{"formula": "tetragonal Tc8Ti10BaGe2", "sg": "P4/nmm", "xc": "r²SCAN", "unit cell volume (42 atoms) [Å³]": 737.9, "volume per atom [Å³]": 17.57}
{"formula": "orthorhombic FeLiSe2", "sg": "Pna21", "xc": "r2SCAN+rVV10", "unit cell volume (Z = 4) [Å³]": 364.6, "volume per atom [Å³]": 22.79}
{"formula": "cubic ordered SrZr0.5Ti0.5O3", "sg": "Fm-3m", "xc": "PBE", "unit cell volume [Å³]": 533.6, "number of atoms in the cell": 40}
{"formula": "Nb5CrMn4", "sg": "P4/mmm", "xc": "PBEsol", "unit cell volume [Å³]": 139.5, "number of atoms in the cell": 10, "volume per atom [Å³]": 13.95}
{"formula": "orthorhombic Cu4Li2Na4SiTe7", "sg": "C2221", "xc": "HSEsol", "unit cell volume (72 atoms) [Å³]": 1703, "volume per atom [Å³]": 23.65}
{"formula": "tetragonal ordered HgS0.4Se0.6", "sg": "I-4m2", "xc": "PET-OMat-S (machine-learned potential)", "unit cell volume (20 atoms) [Å³]": 585.1, "volume per atom [Å³]": 29.26}
{"formula": "monoclinic Ru2Mg3La3", "sg": "C2/m", "xc": "r²SCAN", "unit cell volume (Z = 2) [Å³]": 413.4}
{"formula": "tetragonal Zr15MgLi4N20", "sg": "P4/m", "xc": "r²SCAN", "unit cell volume [Å³]": 460.0, "number of atoms in the cell": 40}
{"formula": "tetragonal AlZnBaSi2", "sg": "I-4m2", "xc": "r2SCAN+SOC", "unit cell volume [Å³]": 209.3, "number of formula units Z": 2}
{"formula": "orthorhombic Zr4N", "sg": "Cmce", "xc": "PBEsol", "unit cell volume (Z = 4) [Å³]": 376.0}
{"formula": "hexagonal ZnBa3Sb2O9", "sg": "P63/mmc", "xc": "BLYP", "unit cell volume (Z = 2) [Å³]": 464.4}
{"formula": "tetragonal MoHf2", "sg": "I4/mmm", "xc": "r²SCAN", "unit cell volume [Å³]": 119.3, "number of atoms in the cell": 6}
{"formula": "Ti2CSe", "sg": "P63/mmc", "xc": "PBE", "unit cell volume (8 atoms) [Å³]": 107.9, "volume per atom [Å³]": 13.49}
{"formula": "trigonal GaIn2AsSb2", "sg": "P3m1", "xc": "PBEsol", "unit cell volume (12 atoms) [Å³]": 365.2, "volume per atom [Å³]": 30.44}
{"formula": "monoclinic MoMn2F7", "sg": "Cc", "xc": "r2SCAN+U", "unit cell volume [Å³]": 540.8, "number of atoms in the cell": 40}
{"formula": "Ga3AlN2As2", "sg": "Pm", "xc": "PET-OMat-S (machine-learned potential)", "unit cell volume [Å³]": 134.1, "number of formula units Z": 1}